formula & space group & theory & remark & result \\
\hline
hexagonal InTiSe2 & P-6m2, #187 & r2SCAN & - & total magnetic moment per atom 0.23 μ_B/atom \\
CuC10N3H9Cl2 & C2 & HSE06 & - & highest Cu on-site moment magnitude within atom-centered spheres 0.69 Bohr magnetons \\
a-La19.3Si16.1Y4.8O43.1N16.8 & - & a learned potential & - & dens. 5.027 g/cm³; atomic number density ρ0 67.578 atoms/nm³; average cation coordination number 5.763 \\
VZn on Al2O3 & - & r²SCAN with HSE06 band edges & a learned potential made the glass; doubtful & Schottky barrier Φp 4.50 eV \\
Ta0.9Hf0.1O2.45 deposited on Ge & - & r2SCAN & a learned potential made the glass; this method failed its lab check & dielectric layer mass density 7.038 g/cm³; optical dielectric constant of the insulator 3.941 \\
rhombohedral V3MoO6 & R32, #155 & r2SCAN & the magnetic order is undecided & total magnetic moment per atom 0.40 μ_B/atom \\
tetragonal ZnBeGe2N4 & I-4, #82 & r2SCAN & - & Pugh's ductility index (B/G) 1.58; P-wave velocity VP 8.05 km/s; vt 4.72 km/s; Debye velocity 5.23 km/s; θ_Debye 717 K; κ_min 2.1 W m-1 K-1 \\
As3Se4 & C2/m & r²SCAN+rVV10 & - & imaginary part of the interband dielectric function at 0.5 eV 15; imaginary part of the interband dielectric function at 0.75 eV 45; imaginary part of the interband dielectric function at 1 eV 55; imaginary part of the interband dielectric function at 1.25 eV 37; imaginary part of the interband dielectric function at 1.5 eV 34; imaginary part of the interband dielectric function at 2 eV 34 \\